DFT results

Compound	Space group	Method	Result
AlW$_{5}$Ti$_{6}$	Immm	PBEsol	unit-cell volume 373.8 Å³; number of atoms in the cell 24; volume per atom 15.57 Å³
TiZrLi$_{4}$Si$_{2}$O$_{10}$	P4mm	PBEsol	volume of the conventional unit cell 189.0 Å³; number of formula units Z 1
LaCa$_{2}$O$_{2}$	R$\bar{3}$m	r2SCAN+D3(BJ)	conventional cell volume (hexagonal axes) 290.5 Å³; number of atoms in the cell 15; volume per atom 19.36 Å³
antimony selenobromide (SbSeBr)	P3m1	HSE06+D3	unit-cell volume (Z = 1) 90.91 Å³
Hg$_{5}$S$_{3}$Se$_{2}$	I$\bar{4}$m2	Stillinger-Weber (force field)	unit-cell volume 525.7 Å³; number of formula units Z 2
CoSrO$_{6}$I	P312	r2SCAN	conventional cell volume 118.7 Å³; number of formula units Z 1; volume per atom 13.19 Å³
Cu$_{4}$Si$_{2}$Te$_{5}$S	Cm	HSE06	volume of the unit cell 592.6 Å³; number of atoms in the cell 24
VTa$_{4}$C$_{5}$	I4/m	r2SCAN	volume of the conventional unit cell (20 atoms) 216.4 Å³
NiAc	Cmcm	r2SCAN	unit cell volume (Z = 4) 209.8 Å³
SnNi$_{2}$Sb	P$\bar{6}$m2	r2SCAN+rVV10	cell volume V 67.16 Å³; number of atoms in the cell 4; volume per atom 16.79 Å³
yellow-phase cesium lead triiodide	-	PBEsol	unit cell volume 874.4 Å³; number of formula units Z 4
MnHo$_{2}$Ge$_{3}$	P6/mmm	PBE	volume of the unit cell (12 atoms) 241.0 Å³
HgCd$_{2}$S$_{3}$	I$\bar{4}$m2	PET-MAD-S 1.6 (machine-learned potential)	unit-cell volume (12 atoms) 307.8 Å³
Ir2RhSe8	P-1	r2SCAN	cell volume V (11 atoms) 218.2 Å³; volume per atom 19.84 Å³
copper manganese tin sulfide (Cu$_{2}$MnSnS$_{4}$)	Aem2	PBEsol	unit cell volume 631.2 Å³; number of formula units Z 4
Pt$_{4}$Sr$_{2}$Si$_{2}$As	I$\bar{4}$m2	r2SCAN	conventional cell volume (18 atoms) 357.7 Å³; volume per atom 19.87 Å³